Crystal	Space group	System	Theory	Remark	Density of states within about 0.2 eV of the Fermi level [states/eV per atom]
LaAuGe	P-6m2	(11-20) surface, 6.6 Å film	r2SCAN	-	0.500
D019 MoIr₃	-	-0.5% biaxial strain in the (0001) plane	WC	doubtful: the average over energy may be far from the value at the Fermi level itself, and can even change the other way	0.592